Computed values

r²SCAN and r²SCAN+rVV10 predicts that Ba2 Ga1 S5 Sb1 (Pnma) has a high-frequency dielectric constant ε$_∞$ of 5.62, a lattice contribution to the static dielectric constant of 6.35, a n of 2.37, a Δn of 0.088, an optical reflectivity at photon energies below E$_g$ of 0.165 and an electronic polarizability of 34.9 Å³ per formula unit. r2SCAN predicts that KNa2CuF6 (P21/c) has a total magnetic moment per atom of 0.2 μB/atom.